Mg5CaP4 in #164 | r²SCAN | volume of the conventional unit cell: 204.9 Å³ | number of atoms in the cell: 10
Al2SeS in #160 | PET-OMAD-S+D3(BJ) (machine-learned potential) | volume of the conventional unit cell (hexagonal axes): 523.9 Å³ | number of formula units Z: 6
ZrScMg in #107 | r²SCAN | volume of the conventional unit cell (6 atoms): 140.6 Å³
ZnRh2O4 (zinc rhodium oxide) in #227 | r²SCAN | volume of the conventional unit cell: 618.8 Å³ | number of formula units Z: 8
Al3CuCo in #156 | EAM (force field) | volume of the conventional unit cell: 78.71 Å³ | number of atoms in the cell: 5
TaCrSe4 in #65 | GGA-PBEsol | volume of the conventional unit cell (Z = 2): 258.1 Å³ | volume per atom: 21.51 Å³
ZnF2 (zinc fluoride) in #225 | r²SCAN | volume of the conventional unit cell: 124.0 Å³ | number of atoms in the cell: 12
Ag2CaGeSe4 in #111 | r²SCAN | volume of the conventional unit cell: 222.5 Å³ | number of atoms in the cell: 8 | volume per atom: 27.81 Å³
Al2Hf2MgLi in #115 | GGA-PBE | volume of the conventional unit cell: 115.6 Å³ | number of atoms in the cell: 6 | volume per atom: 19.27 Å³
BeCd6Te7 in R3 | PET-OMAD-S (machine-learned potential) | volume of the conventional unit cell (hexagonal axes, Z = 3): 1349 Å³
KICl2 (potassium dichloroiodate) in #61 | r2SCAN+rVV10 | volume of the conventional unit cell: 505.6 Å³ | number of atoms in the cell: 16
Ir2NiF8 in #12 | r2SCAN+U | volume of the conventional unit cell (22 atoms): 258.1 Å³ | volume per atom: 11.73 Å³
Sc3Y3P2As3Sb in #8 | HSE | volume of the conventional unit cell (24 atoms): 546.0 Å³
ZnSn2N in #194 | CHGNet 0.3.0 (machine-learned potential) | volume of the conventional unit cell (8 atoms): 147.2 Å³
Bi3Sn2Mo15 in #123 | r2SCAN+rVV10 | volume of the conventional unit cell: 382.4 Å³ | number of formula units Z: 1
Ta3SnS6 in P63/mcm | GGA-PBE | volume of the conventional unit cell (20 atoms): 429.4 Å³ | volume per atom: 21.47 Å³